Ag1 La2 Y1 (#139) by DFT (r2SCAN) -> 11 component of the elastic stiffness tensor in Voigt notation 64.0 GPa, 12 component of the elastic stiffness tensor in Voigt notation 31.7 GPa, 13 component of the elastic stiffness tensor in Voigt notation 24.0 GPa, 33 component of the elastic stiffness tensor in Voigt notation 51.0 GPa, 44 component of the elastic stiffness tensor in Voigt notation 25.7 GPa, 66 component of the elastic stiffness tensor in Voigt notation 21.8 GPa
La6Bi2Sb3Te (C2/m) by r2SCAN+rVV10 -> 11 component of the elastic stiffness tensor in Voigt notation 132 GPa, 12 component of the elastic stiffness tensor in Voigt notation 17.3 GPa, 13 component of the elastic stiffness tensor in Voigt notation 21.4 GPa, 22 component of the elastic stiffness tensor in Voigt notation 98.5 GPa, 23 component of the elastic stiffness tensor in Voigt notation 55.4 GPa, 33 component of the elastic stiffness tensor in Voigt notation 93.2 GPa
CeFeSi (P4/nmm) by DFT (r2SCAN) -> 11 component of the elastic stiffness tensor in Voigt notation 135 GPa, 12 component of the elastic stiffness tensor in Voigt notation 14.2 GPa, 13 component of the elastic stiffness tensor in Voigt notation 29.8 GPa, 33 component of the elastic stiffness tensor in Voigt notation 103 GPa, 44 component of the elastic stiffness tensor in Voigt notation 17.7 GPa, 66 component of the elastic stiffness tensor in Voigt notation 87.5 GPa
Nd1 Te2 (#129) by r2SCAN+rVV10 -> 11 component of the elastic stiffness tensor in Voigt notation 93.6 GPa, 12 component of the elastic stiffness tensor in Voigt notation 58.1 GPa, 13 component of the elastic stiffness tensor in Voigt notation 34.8 GPa, 33 component of the elastic stiffness tensor in Voigt notation 115 GPa, 44 component of the elastic stiffness tensor in Voigt notation 28.9 GPa, 66 component of the elastic stiffness tensor in Voigt notation 29.7 GPa
Ru1 Ti2 Zr1 (#71) by DFT (r2SCAN) -> 44 component of the elastic stiffness tensor in Voigt notation 74.2 GPa, 55 component of the elastic stiffness tensor in Voigt notation 70.9 GPa, 66 component of the elastic stiffness tensor in Voigt notation 56.9 GPa
Au1 Ca2 Ga3 (#8) by DFT (r2SCAN) -> 11 component of the elastic stiffness tensor in Voigt notation 107 GPa, 12 component of the elastic stiffness tensor in Voigt notation 44.1 GPa, 13 component of the elastic stiffness tensor in Voigt notation 30.5 GPa, 22 component of the elastic stiffness tensor in Voigt notation 123 GPa, 23 component of the elastic stiffness tensor in Voigt notation 47.3 GPa, 33 component of the elastic stiffness tensor in Voigt notation 104 GPa
Fe2As3S (Pm) by DFT (r2SCAN) -> 11 component of the elastic stiffness tensor in Voigt notation 288 GPa, 12 component of the elastic stiffness tensor in Voigt notation 107 GPa, 13 component of the elastic stiffness tensor in Voigt notation 58.7 GPa, 22 component of the elastic stiffness tensor in Voigt notation 142 GPa, 23 component of the elastic stiffness tensor in Voigt notation 29.9 GPa, 33 component of the elastic stiffness tensor in Voigt notation 344 GPa
monazite-type SrSeO$_4$ by DFT (r2SCAN) -> 46 component of the elastic stiffness tensor in Voigt notation -7.0 GPa